Computed values

Crystal; Functional; Remark; Result
P63/mmc Nd(0001) on Fm-3m YH2(111); r2SCAN+rVV10; -; "work of separation 1.79 J m-2; minimum atom–atom distance between film and substrate 2.35 Å; contact potential difference (CPD) 0.47 eV"
Fe(110) bonded to Si₃N₄(0001) (β-silicon nitride type); r2SCAN+rVV10; this method failed its lab check; "work of separation 2.81 J m-2; W_ad (capped at 2γ_metal) 2.81 J m-2; contact angle 91 degrees"
R-3m PdCoO2(0001) on Pm-3m TaIr3(111); r2SCAN+rVV10; -; "work of separation 5.77 J m-2; minimum atom–atom distance between film and substrate 2.73 Å; contact potential difference (CPD) -0.73 eV"
6H SiC(0001)B with a CoSn₂(100) overlayer; r2SCAN+rVV10; this method failed a lab check: work of separation; work of separation 2.61 J m-2